PBE gives geikielite (magnesium titanium trioxide) a unit cell volume (hexagonal axes) of 315.6 Å³ and a number of atoms in the cell of 30.
PBE predicts that CoMnTaSc (P4mm, tetragonal) has a unit cell volume (4 atoms) of 59.42 Å³.
PET-OMat-S (machine-learned potential) gives SrCuH3 (Pm-3m, cubic) a conventional cell volume (5 atoms) of 53.27 Å³ and a volume per atom of 10.65 Å³.
r2SCAN+D3(BJ) predicts that Au2As2SeS (Pc, monoclinic) has a unit cell volume of 270.7 Å³ and a number of formula units Z of 2.
PBEsol predicts that Ta2TiGe2Si4 (C222, orthorhombic) has a unit-cell volume of 263.4 Å³ and a number of formula units Z of 2.
PBEsol gives LiZrGa2 (Fm-3m) a conventional cell volume of 269.8 Å³, a number of formula units Z of 4 and a volume per atom of 16.86 Å³.
PET-MAD-S 1.6 (machine-learned potential) gives Al2Mg5 (C2/m, monoclinic) a volume of the unit cell of 590.7 Å³ and a number of atoms in the cell of 28.
AM05 predicts that caesium bismuth telluride (C2/m, monoclinic) has a unit cell volume (88 atoms) of 3246 Å³ and a volume per atom of 36.89 Å³.